Calculated properties

Zn2SnGeN4 [I-4]
functional: r2SCAN
energy spacing of the two uppermost valence bands: 0.00 eV

Si(111) contacted by Pt₂Si, with Te segregation
functional: r2SCAN with HSE06 band edges
remark: this method failed its lab check
n-type SBH: 0.30 eV
p-type SBH: 0.82 eV

amorphous Si95Ca5 oxynitride with 52% N
functional: r2SCAN
remark: a learned potential made the glass
DC dielectric constant: 7.24

Sc3P2S [P63/mmc]
functional: r2SCAN
net spin moment: 0.00 Bohr magnetons per atom

Au(H5O2)(NO3)4·H2O [C2/c]
functional: r2SCAN+rVV10
m*_DOS (electrons): 25 m0
conduction-band effective DOS at 300 K: 3.2e+21 cm⁻³
energy separation between the two lowest conduction bands: 0.00 eV
hole effective mass: 25 m0
effective hole mass for density of states calculations: 12 m0
effective density of states for holes at T = 300 K: 1.1e+21 cm⁻³

orthorhombic Ga₃Fe₁₃ [#38]
functional: TASK
mean density of states in a window of roughly ±0.4 eV centred on E_F: 0.478 states/eV per atom
spin polarisation in the vicinity of the Fermi level: -46.10 %
largest local spin magnetic moment μ_spin: 2.862 μ_B

tetragonal GaMnSi [#139]
functional: PBEsol+DMFT at 600 K with a fixed double counting, paramagnetic
paramagnetic DMFT band gap: 0.0 eV
DMFT mass enhancement: 1.30
electronic specific heat coefficient γ per formula unit from dynamical mean-field theory: 6.1 mJ/(mol K²)
largest single-axis instantaneous local moment from dynamical mean-field theory: 1.82 μ_B
largest long-lived local moment along one axis in paramagnetic DMFT: 0.30 μ_B

Nb32N3 [P2/m]
functional: r2SCAN
ΔE_f: -0.24 eV per atom

tetragonal TeSe [#139]
functional: r2SCAN+rVV10
remark: metallic, and in good metals electrons carry most of the heat
B/G: 3.29
v_l: 3.74 km s⁻¹
transverse wave speed c_T: 1.74 km s⁻¹
Debye velocity: 1.96 km s⁻¹
characteristic Debye temperature Θ: 194 K
minimal lattice thermal conductivity (k_min): 0.44 W m⁻¹ K⁻¹

γ-MgH₂, -1.6% [010] uniaxial strain
functional: HSE06
average electron effective mass: 0.51 m0

monoclinic Pt₂BaP₃ [#14]
functional: r2SCAN
electronic dielectric constant: 16.7
ionic dielectric constant: 12.2
index of refraction: 4.08
double refraction: 0.861
sub-gap reflectivity R: 0.368
α_el: 27.2 Å³ per formula unit

monoclinic GaK₃O₃ [#12]
functional: r2SCAN
average volume per atom: 17.7 Å³ per atom

tetragonal Zn₂RhSc₂La [#107]
functional: PBEsol
average volume per atom: 19.8 Å³ per atom

cubic Mn₃CdCu₂O₈ [#212]
functional: r2SCAN+rVV10
ΔE_f: -1.65 eV per atom

LaCu2O4 [C2/c]
functional: HSE06
maximum absolute site-projected moment within Cu spheres: 0.70 μ_B

orthorhombic RbVH₂P₂O₆ [#36]
functional: r2SCAN+U
absolute value of the nuclear quadrupole coupling constant of vanadium: 8.88 MHz
highest ν_NQR(V): 1.74 MHz